Computed values

HoIr (Pm-3m) by r2SCAN -> energy above hull 0.0 meV/atom, states at Fermi level 0.27 per eV per atom, unenhanced Sommerfeld coefficient 1.26 mJ/(mol K²), density 15.27 g/cm³, net moment without 4f moments 0.00 μB per formula unit, formation energy with spin-orbit coupling -0.984 eV/atom; vs lab value: formation enthalpy -161 kJ/mol (298 K, high temperature calorimetry)
SrInGe (P6_3/mmc) by r2SCAN -> energy above hull 15 meV/atom, cohesive energy 3.27 eV/atom, states at Fermi level 0.26 per eV per atom, unenhanced Sommerfeld coefficient 1.83 mJ/(mol K²), density 5.40 g/cm³
Y2RuZn2 (C2/m) by r2SCAN -> energy above hull 43 meV/atom, cohesive energy 3.86 eV/atom, states at Fermi level 0.72 per eV per atom, unenhanced Sommerfeld coefficient 8.45 mJ/(mol K²), density 6.48 g/cm³
Sc2MoGa5 (I4mm) by r2SCAN -> energy above hull 88 meV/atom, cohesive energy 3.91 eV/atom, states at Fermi level 0.43 per eV per atom, unenhanced Sommerfeld coefficient 8.08 mJ/(mol K²), density 6.68 g/cm³